r²SCAN run on orthorhombic CuNiYLa (space group Amm2) finished: electrons per atom (filled shells, Ni 3d) = 8.9, band centre from the Fermi level (filled shells, Ni 3d) = -1.75 eV, electrons per atom (filled shells, Cu 3d) = 9.7, band centre from the Fermi level (filled shells, Cu 3d) = -3.38 eV